DFT results

Within r2SCAN meta-GGA, ordered TiI2.5Br0.5 [No. 38] ((001) biaxial strain, ε = +3%) is found to have a calculated smallest direct gap of 0.534 eV.
CaFeIrC<sub>2</sub> [Cm, monoclinic] was studied in r2SCAN meta-GGA, where its shear modulus equals 41.8 GPa, its Young's modulus equals 111 GPa, its Poisson ratio equals 0.32, its density equals 7.69 g/cm³, its hydrostatic bulk modulus equals 88.7 GPa and its universal anisotropy index equals 6.8.
Cs<sub>3</sub>SI [Pnma, orthorhombic] was studied in r2SCAN meta-GGA, where its calculated band gap equals 1.63 eV.
Within r2SCAN meta-GGA, Li<sub>2</sub>CdIrF<sub>8</sub> [Cmmm, orthorhombic] is found to have a mean spins with what they induce (Ir) of 1 μB.
Within r²SCAN+rVV10, BaSe<sub>2</sub>O<sub>5</sub> [C2/c, monoclinic] is found to have a layer thickness between outermost nuclei of 3.41 Å, a layer spacing in the crystal of 5.84 Å and a shortest contact between layers of 2.72 Å.
Within r²SCAN+rVV10, the (001) surface of stannite Cu2ZnGeSe4 [I-42m] is found to have a surface ionization energy of 4.86 eV.
Within r2SCAN meta-GGA, monoclinic Ga<sub>2</sub>S<sub>3</sub> is found to have a band gap at 300 K in r2SCAN of 1.92 eV. In experiments on it, the band gap is 3.2 eV.
Te vacancy in Cu2HfTe3 [C2/m] (site 4i at 0.42 0 0.64, in the growth that favours it most) was studied in r²SCAN with HSE06 band edges, where its formation energy with Fermi level at valence band top (charge +2) equals 2.27 eV, its formation energy with Fermi level at valence band top (charge +1) equals 2.66 eV, its formation energy with Fermi level at valence band top (charge 0) equals 2.83 eV and its formation energy with Fermi level at valence band top (charge -1) equals 3.80 eV.
RbAl<sub>3</sub>Sb<sub>2</sub>Te<sub>2</sub> [I-4m2, tetragonal] was studied in HSE06 hybrid DFT, where its calculated least direct gap equals 1.84 eV and its calculated band gap with spin-orbit coupling equals 1.64 eV.
Li3Sr2US6 [No. 12] was studied in r2SCAN meta-GGA, where its energy above hull equals 16 meV/atom, its cohesive energy equals 4.50 eV/atom, its density equals 3.78 g/cm³ and its formation energy with spin-orbit coupling equals -1.878 eV/atom.
Within r2SCAN meta-GGA, La<sub>2</sub>RuCu [Amm2, orthorhombic] is found to have an electrons per atom (filled shells, Cu 3d) of 9.7 and a band centre from the Fermi level (filled shells, Cu 3d) of -3.38 eV.
Within r²SCAN+SOC, SrYAgS3 [C2/m] is found to have a valence spin splitting of 0.00 meV, a valence spin splitting coefficient α of 0.00 eV Å, a conduction spin splitting of 0.00 meV and a conduction spin splitting coefficient α of 0.00 eV Å.
Ga2Se3 [I41md] (at 300 K) was studied in r²SCAN+rVV10, where its lattice thermal conductivity (a) equals 2.9 W/(m K), its lattice thermal conductivity (b) equals 2.9 W/(m K) and its lattice thermal conductivity (c) equals 2.3 W/(m K). In experiments on Ga2Se3 (defect zinc blende, F-43m), the thermal conductivity is 0.51 W/(m K) (lattice part). In experiments on Ga2Se3 (phase not stated), the thermal conductivity is 0.005 W/(cm K) (298 K, lattice part).
Within PBEsol+DMFT at 600 K with a fixed double counting, paramagnetic, Mn2As [P4/nmm] (double counting: fixed, bands: pbesol, kelvin: 600) is found to have a paramagnet's gap by DMFT of 0.0 eV, a lasting local moment by DMFT of 3.70 μB and a largest instantaneous local moment along one axis by DMFT of 3.82 μB.
Within r²SCAN+SOC, conduction electrons in RhPS<sub>4</sub> [P-1, triclinic] (remark: The undoped crystal's own electrons and holes change the coefficient by 10 μV/K or more up to 10¹⁸ per cm³ at 900 K, and the second set's often at heavier doping and lower temperature too. Those values hang on the gap, and on giving electrons and holes the same relaxation time. r2SCAN usually makes a gap too narrow. HSE06 gives these bands a gap of 2.11 eV) is found to have a Seebeck coefficient at 900 K (doping 1e+18 per cm³) of -715 μV/K, a Seebeck coefficient at 900 K (doping 1e+19 per cm³) of -564 μV/K, a Seebeck coefficient at 900 K (doping 1e+20 per cm³) of -367 μV/K and a Seebeck coefficient at 900 K (doping 1e+21 per cm³) of -176 μV/K.
Y<sub>5</sub>ScIr<sub>6</sub> [Cmmm, orthorhombic] was studied in r2SCAN meta-GGA, where its states at Fermi level with spin-orbit coupling equals 0.29 per eV per atom and its cohesive energy with spin-orbit coupling equals 6.08 eV/atom.
Within PET-OMat-S+D3(BJ) (machine-learned potential), ZrSnO4 [I-4m2] is found to have a mean lattice thermal conductivity at 300 K of 14.71 W/(m K), a lattice thermal conductivity across the c axis at 300 K of 17.64 W/(m K), a lattice thermal conductivity along the c axis at 300 K of 8.861 W/(m K) and a mean lattice thermal conductivity at 300 K with a single isotope of each element of 14.90 W/(m K).
Within r²SCAN with HSE06 band edges, the H_i defect in Sr2CoTaO6 [No. 225] is found to have a transition level above valence band (+1/0) of 2.98 eV and a transition level below conduction band (+1/0) of 1.00 eV.
Ba<sub>2</sub>UTiS<sub>6</sub> [C2/m, monoclinic] was studied in r²SCAN+rVV10, where its magnetisation equals 0.094 T and its spin polarisation at Fermi level equals 100 %.
A15 V<sub>3</sub>Ir was studied in r2SCAN meta-GGA, where its bulk modulus equals 257 GPa.
Within r2SCAN meta-GGA, weberite-type Cd<sub>2</sub>Sb<sub>2</sub>O<sub>7</sub> is found to have an energy above hull of 12 meV/atom, a cohesive energy of 4.00 eV/atom, a density of 7.04 g/cm³ and a formation energy with spin-orbit coupling of -1.527 eV/atom.
permingeatite (Cu<sub>3</sub>SbSe<sub>4</sub>) was studied in r2SCAN meta-GGA, where its resistivity at 300 K equals 73.2 μΩ cm.
Ca3La2Ir2 [C2/m] was studied in r2SCAN meta-GGA, where its permittivity at 633 nm (ε1) equals 0.21 and its permittivity at 633 nm (ε2) equals 12.
RaCuCmSe3 [Cmcm] was studied in r²SCAN+rVV10, where its band centre from the valence band top (filled shells, Se 4p) equals -2.56 eV.